DFT results

Q: What does DFT (r2SCAN) give for amorphous Fe62B17Co14Ni7 (remark: a learned potential made the glass)?
A: The vibrational entropy at room temperature is 3.10 k_B per atom and the zero-point energy is 46.3 meV/atom.